{"formula": "Au₅Sb", "sg": "Cmmm", "xc": "r2SCAN meta-GGA", "resistivity–mean free path product along the worst axis [×10⁻¹⁶ Ω m²]": 15.3}
{"formula": "Y₃CuSi₂", "sg": "Pnma", "xc": "r2SCAN meta-GGA", "resistivity–mean free path product along the worst axis [×10⁻¹⁶ Ω m²]": 69.8}
{"formula": "YMg₃Zn₈", "sg": "R3m", "xc": "r2SCAN meta-GGA", "resistivity–mean free path product along the worst axis [×10⁻¹⁶ Ω m²]": 21.3}
{"formula": "Lu₂CoGa₈", "sg": "P4/mmm", "xc": "r2SCAN meta-GGA", "resistivity–mean free path product along the worst axis [×10⁻¹⁶ Ω m²]": 27.3}
{"formula": "EuIrSi₃", "sg": "I4mm", "xc": "r2SCAN meta-GGA", "resistivity–mean free path product along the worst axis [×10⁻¹⁶ Ω m²]": 31.5}
{"formula": "LuPtAs", "sg": "P6₃/mmc", "xc": "r2SCAN meta-GGA", "resistivity–mean free path product along the worst axis [×10⁻¹⁶ Ω m²]": 44.6}
{"formula": "Ti₆RhZn₅", "sg": "Immm", "xc": "r2SCAN meta-GGA", "resistivity–mean free path product along the worst axis [×10⁻¹⁶ Ω m²]": 50.7}
{"formula": "CuAu₂Sn₄", "sg": "C2/m", "xc": "r2SCAN meta-GGA", "resistivity–mean free path product along the worst axis [×10⁻¹⁶ Ω m²]": 13.4}
{"formula": "NdIrGe₂", "sg": "Immm", "xc": "r2SCAN meta-GGA", "resistivity–mean free path product along the worst axis [×10⁻¹⁶ Ω m²]": 47.8}
{"formula": "Zr₁₀MoBi₅", "sg": "I422", "xc": "r2SCAN meta-GGA", "resistivity–mean free path product along the worst axis [×10⁻¹⁶ Ω m²]": 49.7}
{"formula": "Y3NiZn3", "sg": "Imm2", "xc": "r2SCAN meta-GGA", "resistivity–mean free path product along the worst axis [×10⁻¹⁶ Ω m²]": 46.4, "spin polarization of the current [%]": -1}
{"formula": "Zr₃SnB", "sg": "Cmcm", "xc": "r2SCAN meta-GGA", "resistivity–mean free path product along the worst axis [×10⁻¹⁶ Ω m²]": 30.0}